Ni2Zr2Sc (space group P4/mbm) by r2SCAN => elastic constant C11 154 GPa, elastic constant C12 120 GPa, elastic constant C13 90.0 GPa, elastic constant C33 180 GPa, elastic constant C44 38.3 GPa, elastic constant C66 52.3 GPa